DFT results

Task: estimate the r2SCAN+rVV10 result for the (100) face of η-carbide-type Zr3Zn3O.
Answer: surface energy per unit area 2.02 J m-2

Q: What does r²SCAN give for the (11-1) face of Cs2In2(Te4O10)(TeO3)2 [P-1] (O-terminated, with O (out of CsO2), CsO (out of CsO2) and Te beneath, from the bulk band edges)?
A: The surface ionization energy is 6.13 eV.

Task: estimate the r²SCAN result for Hf4AlN2 [Cmcm].
Answer: mean Bader effective charge QB of Hf 1.32 e, mean Bader effective charge QB of Al -1.32 e and mean Bader effective charge QB of N -1.99 e

Q: What does mBEEF give for SrCa4Bi2O2 [Pmm2]?
A: The harmonic mean of the directional hole effective masses is 0.225 m₀ and the enthalpy of mixing ΔH_mix from the P4/mmm end members Sr5Bi2O2 and Ca5Bi2O2 is 9.532 meV per atom.

Task: estimate the EAM (force field) result for Pd7Co [Fm-3m].
Answer: minimum optical phonon frequency ω_min at the Γ point (imaginary modes negative) 77.62 cm⁻¹

Q: What does r²SCAN give for ordered BaGe0.5Si1.5O5 [P2_1]?
A: The number of electrons in occupied 3p states per Si atom is 0.9, the occupied Si 3p band center relative to the valence band maximum is -4.32 eV, the number of electrons in occupied 2p states per O atom is 5.2 and the occupied O 2p band center relative to the valence band maximum is -2.35 eV.

Task: estimate the r²SCAN result for epsilon-TiH2 [I4/mmm].
Answer: rigidity modulus 24 GPa and Young's modulus 69 GPa

Q: What does r2SCAN+rVV10 give for the (001) face of Cs2NH2 [C2]?
A: The surface energy per unit area is 0.12 J m-2.

Task: estimate the r2SCAN+rVV10 result for Ni(ClO4)2 [R-3].
Answer: effective valence band density of states (300 K) 3.4e+21 per cm³, separation of the two highest valence bands in the VBM spin channel 0.17 eV and separation of the valence-band edges of the two spin channels 0.12 eV

Q: What does r²SCAN give for Ni3Pd3Sn2 [Pmmm]?
A: The electric field gradient Vzz at Sn is -0.57 ×10²¹ V/m² and the electric field gradient asymmetry η at the tin nucleus is 0.78.

Task: estimate the r2SCAN+rVV10 and r2SCAN result for PbCN2 [Pnma].
Answer: αe 2.16, polaron binding energy E_pol (electron) 84 meV, electron polaron effective mass 0.79 m₀ and average longitudinal optical (LO) phonon energy 38 meV

Q: What does r²SCAN give for CrRh6Pt [P4/mmm]?
A: The calculated band gap Eg is 0.00 eV.